{"compound": "AgCoNi", "space_group": "P3m1", "method": "SevenNet-0 (machine-learned potential)", "minimum optical phonon frequency ω_min at the Γ point (imaginary modes negative) [cm⁻¹]": 65.89}
{"compound": "HfMoS₃Te", "space_group": "P3m1", "system": "at 4 GPa", "method": "rVV10", "minimum optical phonon frequency ω_min at the Γ point (imaginary modes negative) [cm⁻¹]": 29.89}
{"compound": "AlCo₄Ti₃", "space_group": "Im-3m", "system": "on the lattice of Co4Ti3Fe", "method": "PET-OMat-S (machine-learned potential)", "minimum optical phonon frequency ω_min at the Γ point (imaginary modes negative) [cm⁻¹]": 156.7}
{"compound": "Lu4SnN2S", "space_group": "P-6m2", "method": "PET-MAD-S 1.6 (machine-learned potential)", "minimum optical phonon frequency ω_min at the Γ point (imaginary modes negative) [cm⁻¹]": 56.89}
{"compound": "defect chalcopyrite Ga₂MnS₄", "system": "+3% biaxial strain in the (001) plane, other dimensions held", "method": "SevenNet-0 (machine-learned potential)", "minimum optical phonon frequency ω_min at the Γ point (imaginary modes negative) [cm⁻¹]": 93.20}
{"compound": "O₄SbTa", "space_group": "I4₁/a", "method": "WC", "minimum optical phonon frequency ω_min at the Γ point (imaginary modes negative) [cm⁻¹]": 35.92}
{"compound": "H2SeCl", "space_group": "P1", "system": "at 8 GPa", "method": "LDA", "minimum optical phonon frequency ω_min at the Γ point (imaginary modes negative) [cm⁻¹]": 45.94}
{"compound": "BeGeHgTe₄", "space_group": "I-4", "method": "SevenNet-0 (machine-learned potential)", "minimum optical phonon frequency ω_min at the Γ point (imaginary modes negative) [cm⁻¹]": 40.19}
{"compound": "Al₄S₄SeTe", "space_group": "Imm2", "method": "PBEsol", "minimum optical phonon frequency ω_min at the Γ point (imaginary modes negative) [cm⁻¹]": 54.94, "ε_∞ (isotropic average)": 5.399, "long-wavelength refractive index n_∞ averaged over polarisation directions": 2.324}
{"compound": "CaGa₂Se₂Te₂", "space_group": "Cccm", "method": "PBEsol", "minimum optical phonon frequency ω_min at the Γ point (imaginary modes negative) [cm⁻¹]": 36.79}
{"compound": "ZnF2", "space_group": "R-3m", "method": "rev-vdW-DF2", "minimum optical phonon frequency ω_min at the Γ point (imaginary modes negative) [cm⁻¹]": 262.1, "average lattice thermal conductivity at 300 K [W m-1 K-1]": 4.084, "κ_L perpendicular to c at 300 K [W m-1 K-1]": 5.231, "average lattice thermal conductivity of the isotopically pure crystal at 300 K [W m-1 K-1]": 4.111}
{"compound": "Br₃CsK₂", "space_group": "I4/mmm", "method": "SevenNet-l3i5 (machine-learned potential)", "minimum optical phonon frequency ω_min at the Γ point (imaginary modes negative) [cm⁻¹]": 18.52}